Simulation summary

In2GeSe (I-42d), Ge vacancy, in the growth that favours it most
functional: r2SCAN+rVV10 with HSE06 band edges
remark: further charges may be stable
defect formation energy E^f for a mid-gap Fermi level: 1.51 eV

black elemental phosphorus, substitutional S (S_P), at the chemical potential limit most favorable to the defect
functional: r2SCAN+rVV10 with HSE06 band edges
defect formation energy E^f for a mid-gap Fermi level: 1.39 eV

half-Heusler yttrium palladium bismuthide (F4̄3m, cubic), Bi-site Sn (Sn_Bi), at the chemical potential limit most favorable to the defect
functional: r2SCAN with HSE06 band edges
remark: Its formation energy is below zero at every Fermi level, so either the crystal takes up this defect in bulk, or a competing phase that would limit it isn't listed
defect formation energy E^f for a mid-gap Fermi level: -0.43 eV

Sr3Ta6Si4O26 (P-62m), P on Si's site, in the growth that favours it most
functional: r2SCAN with HSE06 band edges
defect formation energy E^f for a mid-gap Fermi level: -1.14 eV